| crystal | symmetry | case | theory | remark | net moment [μB per atom] |
|---|---|---|---|---|---|
| rhombohedral MoO$_3$ (molybdic oxide) | R-3c | - | r2SCAN | - | 0.00 |
| cubic Pt$_7$Cr | Fm-3m | - | r2SCAN | - | 0.54 |
| monoclinic Na$_2$(C$_3$H$_6$O$_4$SCl)$_2$·H$_2$O | C2/c | - | r2SCAN+rVV10 | - | 0.00 |
| triclinic Fe$_3$OF$_5$ | P1 | - | r2SCAN+U | - | 0.00 |
| cubic SnPuRa$_2$O$_6$ | Fm-3m | - | r2SCAN+U | - | 0.40 |
| hexagonal InZnMn$_4$N$_2$ | P-6m2 | - | r2SCAN | - | 0.00 |
| monoclinic MnNaCs$_2$F$_6$ | C2/m | - | r2SCAN+U | - | 0.40 |
| orthorhombic DyFe2B2 | Fddd | - | r2SCAN | 4f moments left out | 0.00 |
| monoclinic GaAg$_3$Ca$_2$ | Cm | - | r2SCAN | - | 0.00 |
| monoclinic MnNb$_2$Te$_4$ | C2/m | spins up-up-down | PBEsol | - | 0.20 |
| rhombohedral Sn$_3$AgTl$_2$S$_8$ | R3m | - | r2SCAN+rVV10 | - | 0.07 |
| cubic Be$_8$BC$_3$ | Pm-3m | - | r2SCAN | - | 0.00 |
| orthorhombic Ag$_2$GeTeS$_2$ | Cmc2$_1$ | - | r2SCAN | - | 0.00 |
| tetragonal Pd$_2$TeS | P-4m2 | - | r2SCAN | - | 0.00 |
| orthorhombic PdNiAgO$_4$ | Imma | - | r2SCAN+U | - | 0.14 |
| triclinic GaLu$_7$Gd$_8$O$_{24}$ | P-1 | - | r2SCAN | the magnetic order is undecided | 0.00 |